Simulation summary

DFT (r2SCAN) run on KLiO (Cmce) finished: density = 2.36 g/cm³, energy above competing phases = 8 meV/atom, cohesive energy = 3.32 eV/atom
r2SCAN+rVV10 run on BiIO3Ra2 (P21, no. 4) finished: density = 7.66 g/cm³, energy above competing phases = -20 meV/atom, cohesive energy = 4.49 eV/atom
DFT (r2SCAN) run on InMo6S8 (R-3, no. 148) finished: density = 5.65 g/cm³, energy above competing phases = 14 meV/atom, cohesive energy = 4.74 eV/atom, states at Fermi level = 0.49 per eV per atom
DFT (r2SCAN) run on AlIn4Pt4 (R-3m, no. 166) finished: density = 12.74 g/cm³, energy above competing phases = 118 meV/atom, cohesive energy = 4.60 eV/atom, states at Fermi level = 0.33 per eV per atom
DFT (r2SCAN) run on SrPt2Ge2 (I4/mmm) finished: density = 10.41 g/cm³, energy above competing phases = 33 meV/atom, cohesive energy = 5.01 eV/atom, states at Fermi level = 0.47 per eV per atom
r2SCAN+rVV10 run on LiTl2YCl6 (Fm-3m) finished: density = 4.54 g/cm³, energy above competing phases = 29 meV/atom, cohesive energy = 3.86 eV/atom [measured: LiTl2YCl6 (phase not stated): density = 4.58 g/cm³ (single crystal, 1% Ce-doped)]
r2SCAN+D4 run on CuLuSSe (P21/m, no. 11) finished: density = 6.99 g/cm³, energy above competing phases = 21 meV/atom
DFT (r2SCAN) run on Cs4F24SbTa3 (R-3, no. 148) finished: density = 4.47 g/cm³, energy above competing phases = 25 meV/atom, cohesive energy = 4.90 eV/atom
r2SCAN+rVV10 run on CsNaTe (P4/nmm, no. 129) finished: density = 3.97 g/cm³, energy above competing phases = -51 meV/atom, cohesive energy = 2.71 eV/atom
r2SCAN+U run on Co2HCl3 (P6322) finished: density = 2.23 g/cm³, energy above competing phases = 181 meV/atom
r2SCAN+rVV10 run on O6SrV2 (Pnma, no. 62) finished: density = 4.30 g/cm³, energy above competing phases = -18 meV/atom, cohesive energy = 6.08 eV/atom
DFT (r2SCAN) run on InIr3Np2 (P63/mmc, no. 194) finished: density = 16.77 g/cm³, energy above competing phases = 20 meV/atom, cohesive energy = 6.05 eV/atom, states at Fermi level = 0.63 per eV per atom